DFT results

Q: What does r2SCAN+rVV10 give for C22H13BrO3 (space group P-1, no. 2)?
A: The unit cell volume is 799.5 Å³ and the number of formula units Z is 2.

Q: What does PET-OMat-S (machine-learned potential) give for TaNb3B4 (space group Pm-3m, no. 221)?
A: The unit cell volume is 98.46 Å³ and the number of formula units Z is 1.

Q: What does MACE-MPA-0+D3(BJ) (machine-learned potential) give for rhombohedral ZnIn2S4?
A: The unit cell volume (hexagonal axes, 21 atoms) is 476.3 Å³.

Q: What does PBEsol give for Bi8O8Te3S (space group P4/mmm, no. 123)?
A: The unit cell volume (Z = 1) is 386.2 Å³.